Simulation summary

Task: estimate the r2SCAN+U result for trigonal CsNaWF6 (space group P-31c).
Answer: mean Bader charge (Cs) 0.96 e, mean Bader charge (Na) 0.91 e, mean Bader charge (W) 2.73 e and mean Bader charge (F) -0.77 e

Q: What does r²SCAN give for hexagonal Co2TiGe (space group P6_3/mmc)?
A: The mean Bader charge (Co) is -0.58 e, the mean Bader charge (Ti) is 1.44 e and the mean Bader charge (Ge) is -0.29 e.

Q: What does r2SCAN+U give for ilmenite-type CoMnO3?
A: The mean Bader charge (Co) is 1.44 e, the mean Bader charge (Mn) is 2.00 e and the mean Bader charge (O) is -1.15 e.

Task: estimate the r²SCAN result for La5NiAg2 (space group Pbam).
Answer: mean Bader charge (La) 0.99 e, mean Bader charge (Ni) -1.64 e and mean Bader charge (Ag) -1.65 e

Task: estimate the r2SCAN+rVV10 result for C19H11F3FeO4 (space group P-1).
Answer: mean Bader charge (Fe) 0.95 e, mean Bader charge (H) 0.07 e, mean Bader charge (C) 0.26 e, mean Bader charge (O) -1.18 e and mean Bader charge (F) -0.68 e

Task: estimate the r²SCAN result for Y5Ta2C7 (space group Cmmm).
Answer: mean Bader charge (Y) 1.72 e, mean Bader charge (Ta) 1.33 e and mean Bader charge (C) -1.61 e

Q: What does r²SCAN give for tetragonal NbNi5Ga4 (space group P4/mmm)?
A: The mean Bader charge (Nb) is 0.87 e, the mean Bader charge (Ni) is -0.44 e and the mean Bader charge (Ga) is 0.33 e.

Q: What does r²SCAN give for tetragonal MgNiCu2 (space group I4/mmm)?
A: The mean Bader charge (Mg) is 1.59 e, the mean Bader charge (Ni) is -0.61 e and the mean Bader charge (Cu) is -0.49 e.

Q: What does r²SCAN give for alpha-Cu2As2O7?
A: The mean Bader charge (Cu) is 1.31 e, the mean Bader charge (As) is 2.85 e and the mean Bader charge (O) is -1.19 e.

Q: What does r²SCAN give for orthorhombic ZrZnAl (space group Imma)?
A: The mean Bader charge (Zr) is 1.06 e, the mean Bader charge (Zn) is -1.06 e and the mean Bader charge (Al) is 0.00 e.

Q: What does r²SCAN give for monoclinic Sr2Cu2Ga3 (space group C2/m)?
A: The mean Bader charge (Sr) is 1.26 e, the mean Bader charge (Cu) is -0.57 e and the mean Bader charge (Ga) is -0.46 e.

Task: estimate the r²SCAN result for cubic V6InGe (space group Pm-3).
Answer: mean Bader charge (V) 0.43 e, mean Bader charge (In) -1.16 e and mean Bader charge (Ge) -1.40 e

Task: estimate the r²SCAN result for Ba4PdAg3 (space group Pmm2).
Answer: mean Bader charge (Ba) 1.12 e, mean Bader charge (Pd) -1.31 e and mean Bader charge (Ag) -1.06 e

Q: What does r²SCAN give for tetragonal BaMg2RhIn (space group P4/mmm)?
A: The mean Bader charge (Ba) is 1.07 e, the mean Bader charge (Mg) is 1.22 e, the mean Bader charge (Rh) is -3.20 e and the mean Bader charge (In) is -0.33 e.

Q: What does r2SCAN+U give for monoclinic AgCuScF6 (space group C2/c)?
A: The mean Bader charge (Ag) is 0.84 e, the mean Bader charge (Cu) is 1.43 e, the mean Bader charge (Sc) is 2.24 e and the mean Bader charge (F) is -0.75 e.

Task: estimate the r²SCAN result for tetragonal Mg2VPt9 (space group P4/mmm).
Answer: mean Bader charge (Mg) 1.66 e, mean Bader charge (V) 1.45 e and mean Bader charge (Pt) -0.53 e

Q: What does r²SCAN give for orthorhombic Sc4AuSnO (space group Cmcm)?
A: The mean Bader charge (Sc) is 1.55 e, the mean Bader charge (Au) is -2.57 e, the mean Bader charge (Sn) is -2.10 e and the mean Bader charge (O) is -1.52 e.

Task: estimate the r2SCAN+rVV10 result for triclinic C10H12Br10S8 (space group P-1).
Answer: mean Bader charge (C) -0.32 e, mean Bader charge (H) 0.08 e, mean Bader charge (S) 0.42 e and mean Bader charge (Br) -0.12 e

Q: What does r2SCAN+rVV10 give for orthorhombic RbYSnS3 (space group Pnma)?
A: The mean Bader charge (Rb) is 0.83 e, the mean Bader charge (Y) is 2.03 e, the mean Bader charge (Sn) is 0.87 e and the mean Bader charge (S) is -1.24 e.

Task: estimate the r2SCAN+rVV10 result for monoclinic CsRe3S4Br2 (space group P2_1/c).
Answer: mean Bader charge (Cs) 0.86 e, mean Bader charge (Re) 0.99 e, mean Bader charge (S) -0.68 e and mean Bader charge (Br) -0.56 e

Task: estimate the r2SCAN+rVV10 result for rhombohedral GdH2Cl (space group R-3m).
Answer: mean Bader charge (Gd) 1.92 e, mean Bader charge (H) -0.61 e and mean Bader charge (Cl) -0.70 e

Task: estimate the r²SCAN result for hexagonal SrScGa4 (space group P6/mmm).
Answer: mean Bader charge (Sr) 1.36 e, mean Bader charge (Sc) 1.54 e and mean Bader charge (Ga) -0.72 e

Q: What does r²SCAN give for SrMgAg2Au4 (space group R-3m)?
A: The mean Bader charge (Sr) is 1.45 e, the mean Bader charge (Mg) is 1.64 e, the mean Bader charge (Ag) is 0.06 e and the mean Bader charge (Au) is -0.80 e.

Task: estimate the r²SCAN result for tetragonal Pd5AgZn4 (space group P4/mmm).
Answer: mean Bader charge (Pd) -0.40 e, mean Bader charge (Ag) 0.09 e and mean Bader charge (Zn) 0.48 e